fluorite-type AuIn₂, ε_biax = +3% in the (111) plane; DFT (PBEsol); a 6.626 Å; theoretical density 9.759 g cm⁻³; avg. NN distance rNN 2.809 Å; smallest first-neighbour distance of indium 2.809 Å; largest In–ligand distance in the first coordination shell 2.889 Å; out-of-plane strain normal to (111) -2.356 %; vs measured: unstrained AuIn2 (Fm-3m): density 10.3 g/cm³; unstrained AuIn2 (fluorite type, Fm-3m): a = 6.515 Å
Ga₂AlAs₃ [I4̄m2], uniaxial strain ∥ [100]: +0.75%; DFT (PBE); harmonic mean of the directional hole effective masses 0.132 m_e
Li₄Mn₅O₉ [C2/m]; r2SCAN+U; theoretical density 4.47 g cm⁻³; decomposition energy (negative if stable) 77 meV atom⁻¹; D(EF) 0.04 per eV per atom
CaGa₂I₄ [Cmmm]; r2SCAN+rVV10; atomic volume 38 A^3/atom